## CoNiAl2 (space group P21)
PBE results
unit cell volume: 98.45 Å³
number of atoms in the cell: 8

## PbCd2ZnSe4 (space group No. 1)
r2SCAN results
unit cell volume (Z = 2): 445.9 Å³